YTaN2 (R-3m); optB88-vdW; unit cell volume (hexagonal axes, Z = 3) 147.1 Å³
Nb5Ir7 (Pmm2); r2SCAN; unit cell volume 187.2 Å³; number of atoms in the cell 12